RPBE gives Re3Nb2Ta (P-3m1, No. 164) an adsorption energy of O by RPBE of -1.87 eV.